r2SCAN predicts that tetragonal Sc₂La₃Ge₃ (P4/mmm, #123) (remark: the magnetic order is undecided) has a magnetic moment of 0.76 μB/formula unit. HSE06 predicts that orthorhombic Sn₂Ca₃O₇ (Cmc2₁, #36) has a magnetic moment of 0.00 μB/formula unit. r2SCAN gives monoclinic PtAs (P2₁/c, #14) a magnetic moment of 0.00 μB/formula unit. B3LYP predicts that tetragonal Au₂Ti (I4/mmm, #139) (remark: in its own antiferromagnetic order) has a magnetic moment of 0.00 μB/formula unit. r2SCAN+rVV10 gives monoclinic CuRbICl₆ (C2, #5) a magnetic moment of 0.00 μB/formula unit. r2SCAN gives tetragonal AlInPd₁₄ (P4/mmm, #123) a magnetic moment of 0.00 μB/formula unit. PBE predicts that Li3GdSb2 (P-3m1) has a magnetic moment of 0.00 μB/formula unit. PBEsol gives B2 TiCu a magnetic moment of 0.86 μB/formula unit. r2SCAN gives cubic Zn₃PtLi (P2₁3, #198) a magnetic moment of 0.00 μB/formula unit. r2SCAN+U predicts that tetragonal HgCuBa₂O₄ (P4/mmm, #123) has a magnetic moment of 0.00 μB/formula unit. r2SCAN predicts that tetragonal ZnIr₂Si (P4/mmm, #123) has a magnetic moment of 0.00 μB/formula unit. r2SCAN predicts that monoclinic Fe₂Mn₂Cu₂PbS₇ (C2, #5) has a magnetic moment of 0.00 μB/formula unit. r2SCAN gives cubic Cd₄Ir₄Ba₃ (I4̄3m, #217) a magnetic moment of 0.00 μB/formula unit. r2SCAN predicts that tetragonal AuCrY₂C (P4/mmm, #123) has a magnetic moment of 2.56 μB/formula unit. r2SCAN predicts that H-NdBO₃ (remark: 4f moments left out) has a magnetic moment of 0.00 μB/formula unit. PBE gives cubic FeCs₃F₆ (Fm3̄m, #225) (remark: other calculations of this phase find no net moment) a magnetic moment of 5.0 μB/formula unit.